Computed values

formula, theory, remark, electron barrier height [eV], hole barrier height [eV]
"CoSi/Si (001) interface, with N segregation", r²SCAN with HSE06 band edges, this method failed its lab check, 0.68, 0.44